DFT results

DFT (r2SCAN) predicts that Ga5ScAs in Cmcm has a ΔE_f of -0.38 eV per atom.
DFT (r2SCAN) gives SnCuPdIr in F-43m (remark: elastically unstable) a calculated density of 13.2 g/cm³.
PBEsol+DMFT predicts that WCrN2 in Cm (-0.75% biaxial strain in the (001) plane) has a largest screened d-shell local moment in the paramagnetic phase of 2.227 μ_B and a largest unscreened (instantaneous) d-shell local moment of 2.712 μ_B.
r2SCAN+rVV10 predicts that CuLa2Te4 in P2_1 has a DOS at E_F with SOC of 0.07 per eV per atom.